{"formula": "LiNbO3-type ZnTiO₃", "sg": "R3c", "xc": "HSE06", "unit cell volume (hexagonal axes) [Å³]": 307.9, "number of atoms in the cell": 30}
{"formula": "Ba₃MgN₂O", "sg": "P4/mmm", "xc": "SevenNet-0 (machine-learned potential)", "unit-cell volume (Z = 1) [Å³]": 165.3}
{"formula": "Be₂Si₂NAs₃", "sg": "C2", "xc": "PBEsol", "unit-cell volume [Å³]": 247.9, "number of atoms in the cell": 16}
{"formula": "Rb₃PSe₄", "sg": "I-43m", "xc": "r2SCAN", "cell volume [Å³]": 560.0, "number of atoms in the cell": 16, "volume per atom [Å³]": 35.00}
{"formula": "(NH₄)₂CsAgZn₄F₁₂", "sg": "Pm", "xc": "r2SCAN", "volume of the conventional unit cell [Å³]": 275.5, "number of formula units Z": 1}
{"formula": "ScTiN₂", "sg": "R-3m", "xc": "r2SCAN", "unit cell volume (hexagonal axes) [Å³]": 124.1, "number of formula units Z": 3}
{"formula": "Cu₂AgSn₂", "sg": "P-3m1", "xc": "SOGGA", "unit cell volume [Å³]": 90.34, "number of formula units Z": 1, "volume per atom [Å³]": 18.07}
{"formula": "MoPt₂Co", "sg": "Cmcm", "xc": "SevenNet-l3i5 (machine-learned potential)", "volume of the unit cell [Å³]": 229.4, "number of formula units Z": 4, "volume per atom [Å³]": 14.34}
{"formula": "MgTlO6I", "sg": "P312", "xc": "MACE-MPA-0 (machine-learned potential)", "conventional cell volume (9 atoms) [Å³]": 114.9}
{"formula": "W₂MoSiC₄", "sg": "P3m1", "xc": "r²SCAN-L", "unit-cell volume [Å³]": 97.71, "number of formula units Z": 1}
{"formula": "Cu2SiTe3", "sg": "Imm2", "xc": "HSE06", "cell volume V [Å³]": 315.7, "number of formula units Z": 2, "volume per atom [Å³]": 26.31}
{"formula": "Hf₄CoN₂", "sg": "Cmcm", "xc": "r2SCAN", "unit cell volume [Å³]": 402.9, "number of formula units Z": 4}
{"formula": "Be5PdTe6", "sg": "P42/mmc", "xc": "r2SCAN", "volume of the conventional unit cell [Å³]": 559.4, "number of atoms in the cell": 24}
{"formula": "Bi7Cu16TaO32", "sg": "C2", "xc": "r²SCAN+U", "unit-cell volume (Z = 2) [Å³]": 1272}
{"formula": "Ba2Ag2Sn", "sg": "C2/c", "xc": "r²SCAN+rVV10", "unit-cell volume (Z = 4) [Å³]": 603.8}
{"formula": "C10H12Cl2AuN4O2", "sg": "P-1", "xc": "rVV10", "volume of the conventional unit cell (31 atoms) [Å³]": 323.2}